DFT results

At the PBEsol level, Mg2Hf2ZnCd3 [Fmmm] shows a volume of the conventional unit cell (32 atoms) of 624.9 Å³. According to r2SCAN, orthorhombic Cu5K2Te5 [No. 63] has a volume of the conventional unit cell (Z = 4) of 1242 Å³. At the PET-OMat-S (machine-learned potential) level, tetragonal Cd3Mg3P4 [No. 111] shows a unit cell volume (10 atoms) of 231.1 Å³ and a volume per atom of 23.11 Å³. At the rVV10 level, rhombohedral BrH2La [No. 166] shows a volume of the conventional unit cell (hexagonal axes, 24 atoms) of 452.2 Å³. According to LDA, Cs5AuO2Te [P4/mmm] has a cell volume V (Z = 1) of 321.5 Å³ and a volume per atom of 35.72 Å³. At the SCAN+rVV10 level, C15 ZrCr2 [Fd-3m] shows a unit cell volume of 351.7 Å³ and a number of atoms in the cell of 24. At the r2SCAN level, tetragonal Ru3ScV2 [No. 123] shows a unit cell volume of 85.80 Å³, a number of formula units Z of 1 and a volume per atom of 14.30 Å³. According to PBEsol, KBaAs [P-62m] has a unit cell volume of 305.2 Å³ and a number of atoms in the cell of 9. At the r2SCAN level, CuF [I4/mmm] shows a unit cell volume of 218.6 Å³ and a number of atoms in the cell of 16. At the r²SCAN+rVV10 level, tetragonal AlO6Ta2 [No. 136] shows a unit cell volume of 191.5 Å³ and a number of formula units Z of 2. According to r²SCANh, orthorhombic BaO5Zr2 [No. 62] has a unit cell volume of 496.3 Å³ and a number of formula units Z of 4. At the r²SCAN+rVV10 level, 1T-PtSe2 [No. 164] shows a cell volume (Z = 1) of 63.78 Å³ and a volume per atom of 21.26 Å³. At the LDA level, orthorhombic C4Hf3Ti [No. 65] shows a unit cell volume of 183.4 Å³ and a number of formula units Z of 2. According to r2SCAN, rhombohedral Al3O6Ru [No. 167] has a cell volume (hexagonal axes) of 1085 Å³ and a number of formula units Z of 12. According to r2SCAN, cubic Cu8OSe3 [No. 216] has a unit-cell volume (Z = 4) of 980.8 Å³ and a volume per atom of 20.43 Å³. According to r2SCAN, monoclinic CMo2Si2Y2 [No. 12] has a unit cell volume (14 atoms) of 246.0 Å³. At the r2SCAN level, trigonal Al2SiTe [No. 164] shows a unit cell volume (Z = 2) of 213.4 Å³. At the r²SCAN+D3(BJ)-ATM level, Mg5Zn4 [I4/mmm] shows a volume of the unit cell (Z = 2) of 316.9 Å³. At the HSE06 level, rhombohedral AlPSZn [No. 160] shows a volume of the unit cell (hexagonal axes) of 242.5 Å³, a number of formula units Z of 3 and a volume per atom of 20.21 Å³. According to OFR2, orthorhombic O4WZr [No. 65] has a unit-cell volume of 144.8 Å³ and a number of formula units Z of 2. According to vdW-DF3-opt2, trigonal S4Sn3Te2 [No. 156] has a cell volume V (Z = 1) of 230.7 Å³ and a volume per atom of 25.64 Å³. At the r2SCAN level, trigonal Cs3Na2P2Rb [No. 156] shows a unit cell volume (8 atoms) of 303.1 Å³. At the MS2 level, Cs3SO4Cl [P-43m] shows a conventional cell volume of 255.4 Å³ and a number of formula units Z of 1. At the HSE06 level, orthorhombic Al2GaN4Y [No. 25] shows a cell volume of 98.20 Å³ and a number of formula units Z of 1. According to PET-OMAD-S (machine-learned potential), monoclinic AlAu [No. 11] has a conventional cell volume (8 atoms) of 136.0 Å³. At the r2SCAN level, orthorhombic Ag3O7P2 [No. 35] shows a cell volume V (24 atoms) of 373.7 Å³. At the r2SCAN level, tetragonal FeMnZn2 [No. 99] shows a unit-cell volume (Z = 1) of 54.08 Å³ and a volume per atom of 13.52 Å³. According to r²SCAN+rVV10, cubic NaO12Sr4Ta3 [No. 229] has a unit-cell volume (40 atoms) of 531.0 Å³. At the PBEsol level, monoclinic AlGaLi2Te4 [No. 7] shows a unit cell volume (16 atoms) of 473.2 Å³. At the r²SCAN+rVV10 level, orthorhombic Ba3Ca4Sn4 [No. 71] shows a cell volume V of 793.3 Å³, a number of atoms in the cell of 22 and a volume per atom of 36.06 Å³. According to PBEsol, monoclinic MoS12Sr2W3 [No. 5] has a conventional cell volume of 828.3 Å³ and a number of formula units Z of 2. At the PET-OMat-S+D3(BJ) (machine-learned potential) level, C7NH3Se [P1] shows a volume of the conventional unit cell of 274.2 Å³ and a number of atoms in the cell of 24.